Calculated properties

1. Hf<sub>2</sub>TiNi<sub>2</sub>Pt<sub>2</sub>As<sub>4</sub> [Pm]: r²SCAN elastic constant (C11) 215 GPa, elastic constant (C12) 97.8 GPa, elastic constant (C13) 93.3 GPa, elastic constant (C22) 211 GPa, elastic constant (C23) 105 GPa, elastic constant (C33) 250 GPa